Computed values

CaLa<sub>2</sub>Zn (space group P4mm)
functional: DFT-r2SCAN
nearest neighbours (Ca–Zn): 3.18 Å
nearest neighbours (La–Zn): 3.22 Å
nearest neighbours (La–La): 3.71 Å